DFT results

InIrZr (P-62m, no. 189) by r²SCAN → volume of the conventional unit cell 169.9 Å³, number of atoms in the cell 9
Al7AgLa2 (P4mm, no. 99) by PBEsol → unit cell volume 206.7 Å³, number of atoms in the cell 10
C5H4N2O2 (Pnma, no. 62) by r2SCAN+rVV10 → unit cell volume 498.7 Å³, number of formula units Z 4
wurtzite aluminum arsenide (P6_3mc, no. 186) by PET-OMat-S+D3(BJ) (machine-learned potential) → volume of the unit cell (4 atoms) 91.02 Å³
platinum by LAK → unit cell volume 64.27 Å³, number of atoms in the cell 4, volume per atom 16.07 Å³
MoRuV6 (Amm2, no. 38) by PBEsol → cell volume 210.8 Å³, number of atoms in the cell 16
Cd3CS (Pmmm, no. 47) by PBE → volume of the conventional unit cell (Z = 1) 104.9 Å³, volume per atom 20.97 Å³
hafnium mononitride (P6_3/mmc, no. 194) by LDA → unit cell volume (Z = 2) 44.57 Å³
Pt2Hf2S3Se5 (Cm, no. 8) by rVV10 → cell volume V 546.2 Å³, number of formula units Z 2
ordered In0.5Ga0.5N (P3m1, no. 156) by WC → volume of the conventional unit cell (4 atoms) 54.28 Å³, volume per atom 13.57 Å³
CoPt2 (P63mc) by r²SCAN → conventional cell volume 85.14 Å³, number of formula units Z 2
PtCoCd2N (P4/mmm, no. 123) by PBEsol → unit cell volume (5 atoms) 73.87 Å³
SnRh2Mg (Fm-3m, no. 225) by r²SCAN → cell volume 248.2 Å³, number of atoms in the cell 16, volume per atom 15.51 Å³
SnZn2Te3 (P3m1, no. 156) by LDA → cell volume V (Z = 1) 186.2 Å³
CaSc2Se4 (I422) by optB88-vdW → unit cell volume (14 atoms) 373.9 Å³
hexagonal iron(II) telluride by PBEsol → volume of the conventional unit cell 69.31 Å³, number of atoms in the cell 4
CdPbCs2BrCl5 (Pmmm, no. 47) by SevenNet-0 (machine-learned potential) → cell volume V 349.4 Å³, number of formula units Z 1
Co5FeTi2 (P4/mmm, no. 123) by r²SCAN → unit cell volume (Z = 1) 96.56 Å³, volume per atom 12.07 Å³
Ga2SrGe4 (Cmc2_1, no. 36) by r²SCAN → unit cell volume (Z = 4) 624.4 Å³
MoTa (Cmmm, no. 65) by r²SCAN → unit cell volume 66.76 Å³, number of atoms in the cell 4
Ga4Ni3Pt (R3, no. 146) by PW91 → volume of the conventional unit cell (hexagonal axes, 24 atoms) 325.1 Å³
NbTa2C2 (C2/c, no. 15) by r²SCAN → unit cell volume 259.0 Å³, number of formula units Z 4
Li2SiSe3 (Cc, no. 9) by r²SCAN → cell volume (Z = 4) 550.1 Å³, volume per atom 22.92 Å³
CdPbSeTe (R3m, no. 160) by PET-OMat-S (machine-learned potential) → conventional cell volume (hexagonal axes) 351.7 Å³, number of atoms in the cell 12, volume per atom 29.31 Å³